Computed values

* Ca8AlSn2 in Immm, orthorhombic: r2SCAN meta-GGA L* value 77, CIELAB red-green coordinate a* 1, CIE b* -1, CIELAB chroma 1
* CdInCrO4 in Imma, orthorhombic: r²SCAN+U convex hull distance ΔE_hull 30 meV/atom, volumetric mass density 6.44 g/cc
* Lu2TaNbSe8 in C2, monoclinic: N12 volume 23.3 Å³/atom
* half-Heusler TiCoSb, antimony-site selenium (Se_Sb): r²SCAN with HSE06 band edges (remark: further charges may be stable) (0/+) thermodynamic transition level above the valence band edge 1.37 eV, (0/+) thermodynamic transition level below the conduction band edge 0.03 eV
* β-Ga2O3, carbon–vacancy complex (C_O–Va_O): HSE06 hybrid DFT (remark: C_O–v_O(+6) may not be converged; the host may rearrange around C_O–v_O(+6); C_O(+5) may not be converged) binding energy Eb (energy released on pairing) for Fermi level at the host's own trapped hole's level -2.25 eV
* CrZrTaO6 in P42nm, tetragonal: r²SCAN+U minimum tantalum–oxygen bond distance d_min 1.97 Å, minimum chromium–oxygen bond distance d_min 2.00 Å, minimum zirconium–oxygen bond distance d_min 2.07 Å
* Cs2PbCl4 in I4/mmm, tetragonal: r²SCAN+rVV10 VBM-referenced center of mass of the occupied Cl 3p partial DOS -2.44 eV
* bertrandite (Be4Si2O7(OH)2): r2SCAN meta-GGA B/G ratio 0.95, P-wave velocity VP 8.32 km/s, speed of sound (transverse waves) 5.50 km/s, average elastic wave velocity vm 6.02 km/s, Debye temperature (ΘD) 865 K, minimum lattice thermal conductivity 2.5 W/mK
* CdI2-type SiS2, uniaxial [11-20] strain of +2.25%, laterally clamped: r²SCAN+D3(BJ) strain energy per atom 5.669 meV/atom, uniaxial stress σ (positive in tension) 4.440 GPa
* matlockite-type BaHBr(001)/ε-GaSe(0001) interface: r²SCAN+rVV10 with HSE06 band edges VBO (BaHBr − GaSe) -0.66 eV, CBO (BaHBr − GaSe) 1.64 eV
* MgZn2STeSe in C2, monoclinic: DFT-LDA formation energy per atom -0.75 eV per atom
* MgHfPd2 in Fm-3m, cubic: DFT-LDA lowest optical phonon frequency at Γ (imaginary shown as negative) 112.9 cm-1